Simulation summary

HSE06 hybrid DFT predicts that the Nb-Sn pair (Nb_Hf–Sn_Hf) in monoclinic HfO2 (P21/c) (remark: shallow levels aren't counted) has a highest thermodynamically stable charge state of 1 e and a minimum stable charge of -3 e.